Computed values

strontium copper oxychloride (Sr2CuO2Cl2) [I4/mmm]
functional: r2SCAN+rVV10
spin magnetic moment of Cu: 0.50 μB
expt.: ordered moment 0.34 μB (K2NiF4 type, single crystal, for Cu, 10 K, neutron diffraction)